r²SCAN predicts that Cu1 Ni9 Ta2 (C2/m) has a calculated density of 11.35 g/cm3, a formation energy ΔE_cp relative to the most competing phases of 103 meV atom⁻¹, a cohesive energy of 5.26 eV atom⁻¹ and an electronic density of states at the Fermi level N(E_F) of 0.88 per eV per atom.
r2SCAN+rVV10 gives In2O3–SnO2 glass (70.9 mol% In2O3, 29.1 mol% SnO2) (remark: a learned potential made the glass) a mass density (ρ) of 6.872 g/cm3, a Young's modulus of 112.876 GPa, a ⟨CN_cation⟩ of 5.710, a bond length (mean) of 2.145 angstrom and a ΔE_form of -1.785 eV atom⁻¹.
r²SCAN predicts that Ag8InSbBi2 (P-4m2) (2 + 2 superlattice) has a calculated density of 9.924 g/cm3, a mean NN distance of 2.938 angstrom, a unit cell dimension a of 5.635 angstrom, a unit-cell parameter c of 15.99 angstrom, a Sb–neighbour distance averaged over the 16 closest atoms of 3.375 angstrom and an In–neighbour distance averaged over the 16 closest atoms of 3.324 angstrom.
r2SCAN+rVV10 gives glassy Al38.9Si4.8O32.6N23.6 (remark: a learned potential made the glass) a mass density (ρ) of 3.09 g/cm3.
r²SCAN gives Sr4O2(SO4)S (P1) a calculated density of 3.93 g/cm3, a formation energy ΔE_cp relative to the most competing phases of 75 meV atom⁻¹ and a cohesive energy of 5.05 eV atom⁻¹.
r2SCAN+rVV10 gives Al3CO2 (P3) a calculated density of 3.32 g/cm3, a formation energy ΔE_cp relative to the most competing phases of 130 meV atom⁻¹, a cohesive energy of 5.94 eV atom⁻¹ and an electronic density of states at the Fermi level N(E_F) of 0.06 per eV per atom.
r²SCAN predicts that Pb1 Zr2 (P6_3/mmc) has a calculated density of 9.43 g/cm3, a formation energy ΔE_cp relative to the most competing phases of 32 meV atom⁻¹, a cohesive energy of 5.03 eV atom⁻¹ and an electronic density of states at the Fermi level N(E_F) of 0.33 per eV per atom.
r2SCAN+rVV10 gives amorphous Al77Si12B11 oxynitride with 33% N (remark: a learned potential made the glass) a mass density (ρ) of 3.017 g/cm3, a Young's modulus of 168.149 GPa, a ⟨CN_cation⟩ of 4.169, a bond length (mean) of 1.787 angstrom and a ΔE_form of -2.446 eV atom⁻¹.
r²SCAN gives Sr2SiF8 (C2/m) (remark: elastically unstable) a calculated density of 3.80 g/cm3.
r2SCAN+rVV10 predicts that glassy Zr22.1Si6.5La3.7Hf1.7O66 (remark: a learned potential made the glass) has a mass density (ρ) of 5.214 g/cm3, a Young's modulus of 118.810 GPa, a ⟨CN_cation⟩ of 6.074, a bond length (mean) of 2.116 angstrom and a ΔE_form of -3.553 eV atom⁻¹.
r²SCAN gives As1 Ga3 In4 O13 (R-3) a calculated density of 6.29 g/cm3, a formation energy ΔE_cp relative to the most competing phases of 103 meV atom⁻¹ and a cohesive energy of 4.52 eV atom⁻¹.
a learned potential predicts that amorphous Si85Mg15 oxynitride with 24% N has a mass density (ρ) of 2.534 g/cm3, a number density (ρ_N) of 76.134 atoms/nm³ and a ⟨CN_cation⟩ of 4.093.
r²SCAN gives Al1 N2 Y1 (Pmc2_1) a calculated density of 4.32 g/cm3, a formation energy ΔE_cp relative to the most competing phases of 234 meV atom⁻¹ and a cohesive energy of 5.88 eV atom⁻¹.
r²SCAN gives Ca1 F5 V1 (C2/c) a calculated density of 3.05 g/cm3, a formation energy ΔE_cp relative to the most competing phases of 0 meV atom⁻¹ and a cohesive energy of 5.29 eV atom⁻¹.
r²SCAN predicts that La2B4O9 (P-1) has a calculated density of 4.98 g/cm3, a formation energy ΔE_cp relative to the most competing phases of 5 meV atom⁻¹ and a cohesive energy of 6.98 eV atom⁻¹.
rVV10 predicts that TaV3S4Se4 (P3m1) has a calculated density of 5.395 g/cm3, a mean NN distance of 2.487 angstrom, a unit cell dimension a of 3.333 angstrom, a unit-cell parameter c of 24.89 angstrom and an average distance from the V site to its 6 nearest neighbors of 2.450 angstrom.
r2SCAN+rVV10 predicts that ZrO2–TeO2 glass (42 mol% ZrO2, 58 mol% TeO2) (remark: a learned potential made the glass) has a mass density (ρ) of 5.262 g/cm3, a Young's modulus of 61.472 GPa, a ⟨CN_cation⟩ of 4.940, a bond length (mean) of 2.049 angstrom and a ΔE_form of -2.164 eV atom⁻¹.
r2SCAN+rVV10 gives In2O3–ZnO–SnO2 glass (29.9 mol% In2O3, 42.9 mol% ZnO, 27.3 mol% SnO2) (remark: a learned potential made the glass) a mass density (ρ) of 6.506 g/cm3, a Young's modulus of 110.442 GPa, a ⟨CN_cation⟩ of 5.213, a bond length (mean) of 2.092 angstrom and a ΔE_form of -1.718 eV atom⁻¹.
r²SCAN predicts that La2Ge (I4/mmm) has a calculated density of 6.37 g/cm3, a cohesive energy of 4.64 eV atom⁻¹ and an electronic density of states at the Fermi level N(E_F) of 0.875 per eV per atom.
PBEsol gives Ga1 Ir1 Th1 (P-62m) a calculated density of 13.67 g/cm3, a formation energy ΔE_cp relative to the most competing phases of -71 meV atom⁻¹ and an electronic density of states at the Fermi level N(E_F) of 0.60 per eV per atom.
r2SCANh predicts that Au1 Po1 Rb1 (P6_3/mmc) has a calculated density of 7.52 g/cm3 and a formation energy ΔE_cp relative to the most competing phases of 16 meV atom⁻¹.
r2SCAN+rVV10 predicts that Mg3 O2 S1 (Pmc2_1) has a calculated density of 2.76 g/cm3, a formation energy ΔE_cp relative to the most competing phases of 75 meV atom⁻¹ and a cohesive energy of 4.88 eV atom⁻¹.
r²SCAN gives Al2 Ge2 Sr1 Te3 Y2 (R3m) a calculated density of 4.82 g/cm3, a formation energy ΔE_cp relative to the most competing phases of 87 meV atom⁻¹, a cohesive energy of 4.23 eV atom⁻¹ and an electronic density of states at the Fermi level N(E_F) of 0.05 per eV per atom.
r2SCAN+rVV10 gives O7 Ru1 Te1 Ti1 (P2_12_12) a calculated density of 5.98 g/cm3, a formation energy ΔE_cp relative to the most competing phases of 25 meV atom⁻¹, a cohesive energy of 5.17 eV atom⁻¹ and an electronic density of states at the Fermi level N(E_F) of 0.17 per eV per atom.